{"formula": "Hf3Ir4Si4", "sg": "No. 71", "xc": "SevenNet-l3i5 (machine-learned potential)", "bulk modulus [GPa]": 230}
{"formula": "monoclinic lanthanum niobate", "xc": "DFT-r2SCAN", "bulk modulus [GPa]": 102, "experiment": "bulk modulus 111 GPa"}
{"formula": "HfNb8WC8H2", "sg": "No. 8", "xc": "DFT-r2SCAN", "bulk modulus [GPa]": 266}
{"formula": "Ir3Ge7", "sg": "No. 229", "xc": "DFT-PBEsol", "bulk modulus [GPa]": 163}